Simulation summary

According to PBEsol, In$_{2}$Cu$_{3}$ (Fddd) has a unit-cell volume of 644.9 Å³ and a number of atoms in the cell of 40.
According to PET-MAD-S 1.6 (machine-learned potential), Al$_{3}$PtTiTa (P$\bar{6}$m2) has a cell volume V (Z = 2) of 185.4 Å³ and a volume per atom of 15.45 Å³.
According to PBEsol, Sn4SbAs2 (Ama2) has a volume of the conventional unit cell (Z = 4) of 826.9 Å³.
According to r²SCAN, Al$_{2}$HfSi (I4/mmm) has a conventional cell volume of 129.8 Å³ and a number of atoms in the cell of 8.
According to PBEsol, Al$_{4}$FeMnMo$_{6}$C$_{4}$ (Cm) has a unit cell volume (Z = 2) of 398.2 Å³.
According to PBE, Ni2GaAs (Pmn21) has a volume of the conventional unit cell (8 atoms) of 110.7 Å³ and a volume per atom of 13.83 Å³.
At the LDA level, WCuSe$_{4}$ (P2/c) shows a cell volume of 230.5 Å³ and a number of formula units Z of 2.
According to MACE-MPA-0 (machine-learned potential), GaCu$_{3}$Ba$_{2}$ (Pmm2) has a unit cell volume (6 atoms) of 157.2 Å³.